{"formula": "α-zirconium", "sg": "P6₃/mmc", "case": "neutral hydrogen interstitial, 36-atom cell, from the pure elements", "xc": "DFT-PBEsol", "formation energy [eV]": -0.59}
{"formula": "HfPd2", "sg": "I4/mmm", "case": "neutral Hf vacancy, under +2.4% of biaxial strain in the (001) plane, 27-atom cell, Pd-rich", "xc": "revPBE", "remark": "doubtful: it includes the strain energy of another functional's geometry", "formation energy [eV]": 1.93}
{"formula": "CdSn₅O₆", "sg": "Pmm2", "case": "neutral oxygen vacancy (site 4 of 4), 24-atom cell, from the pure elements", "xc": "MACE-MPA-0 (machine-learned potential)", "remark": "doubtful: it includes the strain energy of another functional's geometry", "formation energy [eV]": 2.68}
{"formula": "rhombohedral chromium(III) chloride", "case": "neutral chromium vacancy, 32-atom cell, Cl-rich", "xc": "r²SCAN+rVV10", "formation energy [eV]": 1.38}
{"formula": "BaSc₄Si₃", "sg": "P4/mmm", "case": "neutral interstitial silicon, 32-atom cell, from the pure elements", "xc": "PET-OMAD-S (machine-learned potential)", "formation energy [eV]": -1.12}
{"formula": "CdZnSiO₄", "sg": "I2₁2₁2₁", "case": "neutral zinc on the silicon site, 28-atom cell, from the pure elements", "xc": "DFT-PBEsol", "remark": "doubtful", "formation energy [eV]": 8.54}
{"formula": "PdTaNbS₆", "case": "neutral sulfur vacancy (site 5 of 6) in a sheet, 27-atom cell, from the pure elements", "xc": "DFT (LDA)", "remark": "doubtful: it includes the strain energy of another functional's geometry", "formation energy [eV]": 2.08}
{"formula": "TaSnS₄", "sg": "P2/m", "case": "neutral tantalum on the tin site, 24-atom cell, from the pure elements", "xc": "PBE+D3(BJ)", "formation energy [eV]": -1.65}
{"formula": "HfZrSe4", "sg": "I-4m2", "case": "neutral Hf vacancy, 30-atom cell, from the pure elements", "xc": "DFT (r2SCAN)", "remark": "doubtful: it includes the strain energy of another functional's geometry", "formation energy [eV]": 6.75}
{"formula": "Ga₄P₂SbAs", "sg": "I4̄", "case": "neutral gallium on the arsenic site, 40-atom cell, from the pure elements", "xc": "DFT (r2SCAN)", "formation energy [eV]": 2.19}
{"formula": "Ti₂NbAl₅", "sg": "Pmm2", "case": "neutral aluminum vacancy (site 5 of 5), under -3% of biaxial strain in the (100) plane ({100} on the underlying tetragonal axes), 32-atom cell, from the pure elements", "xc": "DFT-PBE", "formation energy [eV]": 2.18}
{"formula": "germanium nitride (Ge₃N₄)", "sg": "P31c", "case": "neutral nitrogen vacancy (site 3 of 4), 28-atom cell, Ge-rich", "xc": "DFT-PBE", "formation energy [eV]": 2.52}